Computed values

We ran r²SCAN on LaGeSn (I-4m2, tetragonal) and found that its unit-cell volume is 329.7 Å³ and its number of formula units Z is 4.
When Cs₃Ag₃As₂ (R-3m, rhombohedral) is calculated with GGA-PBEsol, the unit-cell volume (hexagonal axes) is 760.8 Å³ and the number of atoms in the cell is 24.
When CaAl₂Sb₂O₇ (R32, rhombohedral) is calculated with HSE, the unit-cell volume (hexagonal axes) is 550.4 Å³ and the number of atoms in the cell is 36.
When SrGa2Ge (Pnma) is calculated with r²SCAN, the unit-cell volume is 366.4 Å³ and the number of formula units Z is 4.
We ran PET-OMAD-S+D3(BJ) (machine-learned potential) on Sn₃SiS₄Se₄ (P2/m, monoclinic) (remark: doubtful: it relaxed to a cell whose proportions differ from the given one's by over 8%) and found that its unit-cell volume (12 atoms) is 257.9 Å³ and its volume per atom is 21.49 Å³.
We ran rVV10 on MoV2S6 (R-3) and found that its unit-cell volume (hexagonal axes) is 481.7 Å³, its number of atoms in the cell is 27 and its volume per atom is 17.84 Å³.
When Ti₂AlGaO₆ (R3, rhombohedral) is calculated with PET-OMat-S (machine-learned potential), the unit-cell volume (hexagonal axes) is 306.3 Å³, the number of formula units Z is 3 and the volume per atom is 10.21 Å³.
When Pb3S2Se (Cmmm) is calculated with PET-OMAD-S (machine-learned potential), the unit-cell volume (24 atoms) is 639.5 Å³.
When Y₅Mo₂O₁₂ (C2/m, monoclinic) is calculated with r²SCAN, the unit-cell volume is 495.1 Å³, the number of formula units Z is 2 and the volume per atom is 13.03 Å³.
We ran optB88-vdW on OsAl₂ (I4/mmm, tetragonal) and found that its unit-cell volume (6 atoms) is 84.48 Å³.
When SnSbP (Pbam) is calculated with r²SCAN+rVV10, the unit-cell volume (24 atoms) is 668.2 Å³.
When Al₂SSe₂ (I4₁md, tetragonal) is calculated with PET-OMAD-S+D3(BJ) (machine-learned potential), the unit-cell volume (20 atoms) is 509.1 Å³.